r2SCAN+SOC gives Hf3Ga2 in P4/mbm a conventional cell volume of 190.7 Å³ and a number of formula units Z of 2. CHGNet 0.3.0 (machine-learned potential) gives gold (Au) a conventional cell volume of 72.60 Å³ and a number of atoms in the cell of 4. r2SCAN meta-GGA gives rhombohedral Sc2Ni3Cu3 in R32, no. 155 a conventional cell volume (hexagonal axes) of 323.1 Å³ and a number of atoms in the cell of 24. r2SCAN meta-GGA gives tetragonal Be5Cl4F6 in P-4, no. 81 a conventional cell volume of 303.6 Å³ and a number of atoms in the cell of 15. DFT (PBEsol) gives monoclinic Na2LiRh3O6 in C2/m, no. 12 a conventional cell volume (24 atoms) of 247.4 Å³. r2SCAN+rVV10 gives monoclinic Zr2NiPb in P21/m, no. 11 a conventional cell volume (8 atoms) of 163.7 Å³ and a volume per atom of 20.46 Å³. r2SCAN meta-GGA gives monoclinic InB3P2Sb2 in C2, no. 5 a conventional cell volume of 284.0 Å³, a number of atoms in the cell of 16 and a volume per atom of 17.75 Å³. DFT (PBEsol) predicts that rhombohedral Ga2NAs in R3m, no. 160 has a conventional cell volume (hexagonal axes) of 199.7 Å³ and a number of formula units Z of 3. HSE06 hybrid DFT gives tetragonal HfPd8 in I4/mmm, no. 139 a conventional cell volume (Z = 2) of 276.7 Å³. r2SCAN+rVV10 predicts that AgBi5Te2 in R3m has a conventional cell volume (hexagonal axes, 24 atoms) of 780.5 Å³ and a volume per atom of 32.52 Å³. HISS gives rhombohedral SnB2TiO6 in R-3, no. 148 a conventional cell volume (hexagonal axes, Z = 3) of 331.7 Å³ and a volume per atom of 11.06 Å³. MACE-MPA-0 (machine-learned potential) gives D022 VNi3 in I4/mmm, no. 139 a conventional cell volume (Z = 2) of 90.67 Å³. r2SCAN meta-GGA predicts that CsScTe2 in C2/c has a conventional cell volume of 2861 Å³ and a number of formula units Z of 16. PBE+D3(BJ) gives 3R-MoSSe a conventional cell volume (hexagonal axes, Z = 3) of 164.9 Å³. r2SCAN meta-GGA predicts that tetragonal CoCuAl2 in P4/mmm, no. 123 has a conventional cell volume (Z = 1) of 48.46 Å³. DFT (PBEsol) gives tetragonal MgIn in P4/mmm, no. 123 a conventional cell volume of 44.90 Å³ and a number of atoms in the cell of 2.